A-site-ordered perovskite LuCu₃Fe₄O₁₂
functional: r2SCAN
Néel point: 613 K
mean-field ordering temperature: 850 K
θ_CW: -888 K
width of the magnon spectrum: 101 meV
speed of the fastest magnons: 31 km/s

monoclinic Ag₃RuBr₂F₆ (No. 12)
functional: r2SCAN
Néel point: 11 K
mean-field ordering temperature: 18 K
θ_CW: -29 K
width of the magnon spectrum: 4.1 meV
speed of the fastest magnons: 3.2 km/s
minimum spin-wave velocity: 0.55 km/s